DFT results

Compound; Symmetry; System; Method; Remark; Result
CuGaTeSe; Cc, No. 9; Vac_Cu^0 defect, Cu-rich limit; r²SCAN+rVV10; -; unrelaxed formation energy 0.33 eV
A15 Nb3Ge; -; Vac_Nb^0 defect, Nb-rich limit; r²SCAN; -; unrelaxed formation energy 2.06 eV
Zr2Ni2In; P4/mbm; neutral In vacancy, In-rich; r²SCAN; ends as Ni on In's site beside a vacancy of Ni; "unrelaxed formation energy 3.26 eV; change of net moment 0.0 μB"
Sr3Ru2O7 (strontium ruthenium oxide); I4/mmm, No. 139; Vac_O^0 defect, Wyckoff position 8g (0, 0.5, 0.1), O-rich limit; r²SCAN; -; "unrelaxed formation energy 4.25 eV; change of net moment 0.2 μB"
Ca3Si9B36C; R3m, No. 160; Vac_B^0 defect, Wyckoff position 9b (0.24, 0.76, 0.44), in the B-rich limit; r²SCAN; -; unrelaxed formation energy 3.84 eV
Y5Si4 (yttrium silicide); Pnma, No. 62; Vac_Y^0 defect, Y-rich chemical potential, lattice site 4c, frac. coords. [0.14, 0.25, 0.01]; r²SCAN; -; "unrelaxed formation energy 2.22 eV; change of net moment -2.9 μB"
V4P3 (vanadium phosphide); Cmcm, No. 63; Va_P^0 defect, P-rich chemical potential, lattice site 4c, frac. coords. [0, 0.7, 0.25]; r²SCAN; -; "unrelaxed formation energy 3.18 eV; change of net moment 0.6 μB"
2H-MoSe2; P6_3/mmc, No. 194; Vac_Se^0 defect, Se-rich limit; r²SCAN+rVV10; -; "unrelaxed formation energy 3.27 eV; change of net moment 0.0 μB"
Ba-Au compound BaAu5; P6/mmm, No. 191; Vac_Ba^0 defect, Ba-rich limit; r²SCAN; -; unrelaxed formation energy 3.49 eV
YMo6Te8 (yttrium molybdenum telluride); R-3, No. 148; Vac_Y^0 defect, Y-rich limit; r²SCAN+rVV10; -; "unrelaxed formation energy 3.07 eV; change of net moment 0.0 μB"
RbSbS2; P-1, No. 2; Vac_S^0 defect, Wyckoff position 2i (0.29, 0.38, 0.62), S-rich limit; r²SCAN+rVV10; -; "unrelaxed formation energy 2.05 eV; change of net moment 0.0 μB"
Nb2SnC MAX phase; P6_3/mmc, No. 194; Vac_Nb^0 defect, Nb-rich limit; r²SCAN; -; "unrelaxed formation energy 2.92 eV; change of net moment 0.0 μB"
pentahydroborite (CaB2O(OH)6·2H2O); -; Vac_B^0 defect, Wyckoff position 2i (0.12, 0.82, 0.84), B-rich limit; r²SCAN+rVV10; -; "unrelaxed formation energy 12.31 eV; change of net moment 1 μB"
Sr5(BO3)3F; Pnma, No. 62; Vac_O^0 defect, 8d (0.22, 0.04, 0.6), O-rich chemical potentials; r²SCAN; -; "unrelaxed formation energy 6.59 eV; change of net moment 0.0 μB"
Al; Im-3m, No. 229; Vac_Al^0 defect, Al-rich limit; r²SCAN; -; unrelaxed formation energy 0.34 eV